Simulation summary

C12H20MnN6O8S2 (C2/m) was studied in hybrid DFT (HSE06), where its calculated least direct gap equals 2.66 eV.
Within HSE06+SOC, BaMgSi (Pnma) is found to have a undoped Seebeck coefficient (c, 300 K) of 382 μV/K, a undoped Seebeck coefficient (c, 600 K) of 201 μV/K and a undoped Seebeck coefficient (c, 900 K) of 119 μV/K.